Computed values

1. Ta5Ga3N (P63/mcm): r2SCAN meta-GGA net moment 0.00 μB/formula unit
2. rhombohedral LiDySe2 (R-3m): DFT (PBEsol) (remark: other calculations of this phase find no net moment) net moment 5.00 μB/formula unit
3. trigonal TiTaCr (P3m1): r2SCAN meta-GGA net moment 0.1 μB/formula unit
4. cubic ZrCoNi4 (F-43m): r2SCAN meta-GGA net moment 2.63 μB/formula unit